Calculated properties

[r²SCAN] Mo4MgGeC2 in P-6m2, no. 187: conventional cell volume (8 atoms) = 110.7 Å³
[GGA-PBEsol] TiMoN2 in R-3m: unit cell volume (hexagonal axes) = 114.7 Å³, number of atoms in the cell = 12
[r²SCAN] Be3CdSe2Te2 in R3m, no. 160: conventional cell volume (hexagonal axes) = 544.3 Å³, number of formula units Z = 3, volume per atom = 22.68 Å³
[r2SCAN+rVV10] Sc2AsSbO8 in Cmmm: cell volume (24 atoms) = 267.9 Å³, volume per atom = 11.16 Å³